Task: estimate the r2SCAN meta-GGA result for Cs5Cd2Tl11 in Amm2, orthorhombic.
Answer: 44 component of the elastic stiffness tensor in Voigt notation 9.0 GPa, 55 component of the elastic stiffness tensor in Voigt notation 5.5 GPa and 66 component of the elastic stiffness tensor in Voigt notation 6.3 GPa

Q: What does r2SCAN meta-GGA give for LaCoHf2N4 in Cmcm, orthorhombic?
A: The 11 component of the elastic stiffness tensor in Voigt notation is 411 GPa, the 12 component of the elastic stiffness tensor in Voigt notation is 119 GPa, the 13 component of the elastic stiffness tensor in Voigt notation is 108 GPa, the 22 component of the elastic stiffness tensor in Voigt notation is 408 GPa, the 23 component of the elastic stiffness tensor in Voigt notation is 128 GPa and the 33 component of the elastic stiffness tensor in Voigt notation is 350 GPa.